DFT results

Compound, Symmetry, measured, Functional, Density [g/cm³], Cohesive energy [eV/atom], States at Fermi level [per eV per atom]
orthorhombic Cu2SrGeSe4, I222, "Cu2SrGeSe4 (orthorhombic, Ama2): density 5.279 g/cm³ (single crystal, from X-ray cell)", r2SCAN+rVV10, 5.33, 3.89, 0.012